Calculated properties

Crystal; Symmetry; experiment; Theory; Result
Zr₂Ti; Pnma; -; DFT-r2SCAN; "energy above hull 57 meV/atom; cohesive energy 5.30 eV/atom; states at Fermi level 0.96 per eV per atom; unenhanced Sommerfeld coefficient 6.81 mJ/(mol K²); density 5.93 g/cm³"
Sc₆Ge₂AsS₃; C2/m; -; DFT-r2SCAN; "energy above hull 12 meV/atom; cohesive energy 5.29 eV/atom; states at Fermi level 0.20 per eV per atom; unenhanced Sommerfeld coefficient 5.8 mJ/(mol K²); density 4.18 g/cm³"
Ca₂YAu₃; Cmmm; -; DFT-r2SCAN; "energy above hull 29 meV/atom; cohesive energy 3.95 eV/atom; states at Fermi level 0.58 per eV per atom; unenhanced Sommerfeld coefficient 8.22 mJ/(mol K²); density 9.04 g/cm³; formation energy with spin-orbit coupling -0.874 eV/atom"
As₂Se₃ (diarsenic triselenide); P3̄1c; "As2Se3 (amorphous): density 4.62 g/cm³ (bulk glass); As2Se3 (phase not stated): cohesive energy 2.93 eV per atom (heats of formation)"; r2SCAN+rVV10; "energy above hull 120 meV/atom; cohesive energy 2.86 eV/atom; states at Fermi level 0.02 per eV per atom; unenhanced Sommerfeld coefficient 0.30 mJ/(mol K²); density 5.29 g/cm³"
BaLa₅In₃; P6̄2m; -; DFT-r2SCAN; "energy above hull 25 meV/atom; cohesive energy 3.67 eV/atom; states at Fermi level 0.65 per eV per atom; unenhanced Sommerfeld coefficient 13.77 mJ/(mol K²); density 6.34 g/cm³"
PdGa₃; Cmcm; -; DFT-r2SCAN; "energy above hull 31 meV/atom; cohesive energy 3.47 eV/atom; states at Fermi level 0.24 per eV per atom; unenhanced Sommerfeld coefficient 2.24 mJ/(mol K²); density 7.88 g/cm³"
Zn₂InSb₂; P3̄m1; -; r2SCAN+rVV10; "energy above hull 68 meV/atom; cohesive energy 2.36 eV/atom; states at Fermi level 0.32 per eV per atom; unenhanced Sommerfeld coefficient 3.80 mJ/(mol K²); density 6.63 g/cm³; formation energy with spin-orbit coupling -0.035 eV/atom"
SrNbGe₃; P6₃/mmc; -; DFT-r2SCAN; "energy above hull 43 meV/atom; cohesive energy 4.46 eV/atom; states at Fermi level 0.26 per eV per atom; unenhanced Sommerfeld coefficient 3.10 mJ/(mol K²); density 6.23 g/cm³"